Computed values

Calculations on CaTa2Ir2 (space group I4/mmm) with r2SCAN yield a lightness (L*) of 70, a colour parameter a* of 2, a CIELAB b* (+ yellow, − blue) of 1 and a colour coordinate C* (CIELAB) of 3. Calculations on AgAu2 (space group Immm) with r2SCAN yield a lightness (L*) of 91, a CIELAB b* (+ yellow, − blue) of 36 and a colour coordinate C* (CIELAB) of 36. With r2SCAN, we obtain for La3Mg3Ru2 (space group C2/m) a lightness (L*) of 79, a colour parameter a* of -1, a CIELAB b* (+ yellow, − blue) of 2 and a colour coordinate C* (CIELAB) of 3. Calculations on Y5AgAl4 (space group P4/mmm) with r2SCAN yield a lightness (L*) of 81, a colour parameter a* of 0.00, a CIELAB b* (+ yellow, − blue) of 2 and a colour coordinate C* (CIELAB) of 2. Calculations on La3Ag2Au9 (space group Immm) with r2SCAN yield a lightness (L*) of 77, a colour parameter a* of 3, a CIELAB b* (+ yellow, − blue) of 11 and a colour coordinate C* (CIELAB) of 11. With r2SCAN, we obtain for CrMnRhGe (space group F-43m) a lightness (L*) of 73, a colour parameter a* of 2, a CIELAB b* (+ yellow, − blue) of 1 and a colour coordinate C* (CIELAB) of 2. With r2SCAN, we obtain for InGa7Sn2 (space group Cmmm) a lightness (L*) of 92, a colour parameter a* of 0.00, a CIELAB b* (+ yellow, − blue) of 1 and a colour coordinate C* (CIELAB) of 1. Calculations on Ti2V3Mo4 (space group P-3m1) with r2SCAN yield a lightness (L*) of 82, a colour parameter a* of -1, a CIELAB b* (+ yellow, − blue) of 2 and a colour coordinate C* (CIELAB) of 2.